Simulation summary

- Co4Al3Si (space group P4/mmm): LDA net moment 0.49 μB/formula unit
- Pt₂NiSn (space group P4/mmm): r2SCAN net moment 0.00 μB/formula unit